Computed values

Task: estimate the HSE06 hybrid DFT result for the (100) facet of tetragonal K2CdGeSe4 (I-4) (3.8 Å film).
Answer: theoretical electronic band gap 2.4 eV

Task: estimate the r2SCAN meta-GGA result for trigonal Ca2PdAu3In2 (P3m1).
Answer: a 4.693 Å, c lattice constant 9.143 Å, density ρ 9.591 g/cm3, average distance from each atom to its closest neighbor 2.872 Å, shortest Ca–neighbor distance in the first coordination shell 2.999 Å and distance from calcium to the furthest atom in its first coordination sphere 3.535 Å